We ran r²SCAN on MgIn2 (space group Cmcm) and found that its width of hyperbolic range is 0.00 eV and its mean interband ε2 from 800 to 2500 nm is 87.